First-principles data

| Formula | Space group | Functional | Number of electrons outside the atoms per formula unit |
|---|---|---|---|
| La8Sr | I4/mmm, tetragonal | r²SCAN | 0.02 |
| In2Y6O | Fm-3m, cubic | r²SCAN | 0.45 |
| PtCa8N4 | F-43m, cubic | r²SCAN | 0.78 |
| La4MgPt | F-43m | r²SCAN | 0.06 |
| Zn2AuSr5 | I4/mcm, tetragonal | r²SCAN | 0.16 |